Simulation summary

compound & space group & system & functional & remark & result \\
\hline
pyrochlore Y2Hf2O7 & Fd-3m & - & r2SCAN & - & highest phonon frequency 806 cm-1; mean phonon frequency 324 cm-1; Debye temperature of the mean phonon frequency 622 K; widest phonon gap 80 cm-1; zero point energy 60.3 meV/atom; isochoric specific heat at 298 K 0.336 J/(g K) \\
monoclinic Zr$_3$Pd$_4$P$_4$ & #6 & - & r2SCAN & - & colour CIELAB (L*) 76; colour CIELAB (a*) 1; colour CIELAB (b*) 4; colour CIELAB (C*) 4 \\
monoclinic Ca$_3$Ce$_2$ZrN$_6$ & #12 & - & HSE06 & - & computed least direct gap 2.21 eV; computed band gap with spin-orbit coupling 2.16 eV \\
Sr3Hg3Sn2 & Cmcm & - & r2SCAN & - & bulk modulus 40 GPa \\
trigonal InGa$_5$Bi$_6$ & #156 & - & BEEF-vdW & - & lowest optical phonon at the zone centre (negative if imaginary) 17.30 cm⁻¹ \\
monoclinic La$_6$GeSe$_5$ & #12 & - & r²SCAN+rVV10 & - & plasma frequency 4.17 eV; rms Fermi velocity 6.42 ×10⁵ m/s; resistivity times mean free path 18.8 ×10⁻¹⁶ Ω m²; lowest plasma frequency 4.12 eV; highest plasma frequency 4.20 eV; resistivity times mean free path along best axis 18.5 ×10⁻¹⁶ Ω m² \\
tetragonal BaMgBiF & #129 & fluorine-on-bismuth antisite defect & r²SCAN+rVV10 with HSE06 band edges & further charges may be stable & unpaired electrons (charge +2) 0.00; unpaired electrons (charge +1) 1; unpaired electrons (charge 0) 0.00 \\
monoclinic Ca$_2$Au$_7$Ge$_2$ & #12 & - & r2SCAN & - & computed band gap with spin-orbit coupling 0.00 eV \\
monoclinic C$_{12}$H$_{10}$Br$_2$CdN$_4$S$_2$ & #15 & - & r²SCAN+rVV10 & - & electrons per atom (filled shells, Cd 4d) 10; band centre from the valence band top (filled shells, Cd 4d) -7.42 eV; electrons per atom (filled shells, C 2p) 2.5; band centre from the valence band top (filled shells, C 2p) -5.46 eV; electrons per atom (filled shells, N 2p) 3.3; band centre from the valence band top (filled shells, N 2p) -4.61 eV \\
orthorhombic Hf$_2$CoPt & #63 & - & r2SCAN & - & states at Fermi level with spin-orbit coupling 0.44 per eV per atom; cohesive energy with spin-orbit coupling 6.23 eV/atom \\
η-Nb$_3$Cr$_3$C & - & (111) surface, top layer 3 Nb, then CrC$_3$ and, on the other side, top layer 3 Cr, then 3 Nb & r2SCAN & - & mean surface energy 2.80 J/m²; mean tensile surface stress averaged over directions 2.9 N/m \\
orthorhombic Ta$_5$Al$_3$ & #69 & tin at the tantalum position (14-fold site), 1/20 substitution & r2SCAN & - & substitution energy 1.39 eV \\